When Fe4Sb2O9 (space group Pbam) (temperature: 300) is calculated with Boltzmann equation in PET-OMat, on a structure that the potential relaxed and DFT didn't, the mean ratio of phonon linewidth to phonon frequency at 300 K from the Boltzmann equation with MLIP force constants is 2.10 %, the wave-like tunneling fraction of κ<sub>L</sub> at 300 K from the Boltzmann transport equation with a machine learning potential is 9.00 %, the relative contribution of four-phonon processes to the scattering of heat-carrying modes at 300 K, from the Boltzmann transport equation with a machine-learned potential is 8.0 % and the phonon mean free path at 50% cumulative lattice thermal conductivity at 300 K (BTE, machine-learning potential) is 50.5 nm.